{"formula": "cubic ZnS (110) on an orthorhombic YScO₃ (100) substrate", "xc": "r2SCAN+rVV10", "interfacial work of separation [J m⁻²]": 1.25, "minimum distance across the interface d_min [Å]": 1.98, "interfacial dipole energy [eV]": 1.35}
{"formula": "BaBeF4", "sg": "Pnma", "case": "holes", "xc": "r2SCAN+SOC", "remark": "The holes are so heavy that they may hop rather than move in bands, which the calculation assumes", "maximum S²σ/τ at 300 K [×10¹⁰ W/(m K² s)]": 8.7, "maximum S²σ/τ at 600 K [×10¹⁰ W/(m K² s)]": 10, "maximum S²σ/τ at 900 K [×10¹⁰ W/(m K² s)]": 10}
{"formula": "NiCuZn₅", "sg": "P4/mmm", "xc": "r²SCAN", "ρλ along the worst axis [×10⁻¹⁶ Ω m²]": 8.62}
{"formula": "Sc₂Mg₂Zr", "sg": "I4/mmm", "xc": "r²SCAN", "remark": "metallic, and in good metals electrons carry most of the heat", "electronic thermal conductivity from the Wiedemann–Franz law at 300 K [W/(m K)]": 20, "ratio of bulk to shear moduli (K/G)": 1.54, "longitudinal wave velocity [km/s]": 5.65, "shear-wave speed c_s [km/s]": 3.33, "mean acoustic wave velocity [km/s]": 3.69, "Θ_D [K]": 384, "amorphous limit of the lattice thermal conductivity [W/(m K)]": 0.83}
{"formula": "Co₆Zn₃SnPb₂", "sg": "Immm", "xc": "PBEsol+DMFT", "largest long-lived d-shell local moment in the paramagnetic state [μB]": 0.327, "largest equal-time local magnetic moment of any d shell [μB]": 1.376, "QP mass enhancement": 1.738}
{"formula": "Cr₃CoTe₄Br₄", "sg": "P1", "xc": "HSE", "computed band gap [eV]": 0.3}
{"formula": "ordered MgSi₀.₂₅Ge₀.₇₅P₀.₅As₁.₅", "sg": "P1", "case": "under uniaxial strain of +0.75% in the [001] direction", "xc": "HSE", "computed band gap [eV]": 1.9}
{"formula": "Al₂NP", "sg": "P-4m2", "xc": "GGA-PBEsol", "lattice constant a [Å]": 3.478, "c lattice constant [Å]": 4.881, "crystal density [g/cc]": 2.783, "average nearest-neighbour interatomic distance [Å]": 2.058, "distance from aluminum to the closest atom in its first coordination shell [Å]": 1.980, "d_max from Al to its first coordination shell [Å]": 1.980}